Ba$_3$In$_2$NpO$_9$ (P-3m1, #164) by r²SCAN+U → energy above the ground-state hull 0.0 meV atom⁻¹, density 7.37 g/cm3
non-crystalline La$_2$Hf$_2$O$_7$, chlorine substituting for oxygen (Cl$_{\mathrm{O}}$) by HSE06 (remark: this method failed its lab check; a learned potential made the glass; the carrier often lies away from the defect) → site-to-site spread (1σ) of the (+1/0) transition level above the valence band maximum 0.21 eV, site-to-site spread (1σ) of the (0/-1) transition level above the valence band maximum 0.27 eV, site-to-site spread (1σ) of the (+1/-1) transition level above the valence band maximum 0.14 eV
Al$_4$Cr$_2$O$_9$ (P-3c1, #165), at 300 K by r²SCAN+U → lattice contribution to the thermal conductivity parallel to a 28 W/(m·K), lattice thermal conductivity along [010] 28 W/(m·K), lattice thermal conductivity along [001] 28 W/(m·K)
In$_6$Ga (C2/m, #12) by r2SCAN → density of states at the Fermi level 0.46 per eV per atom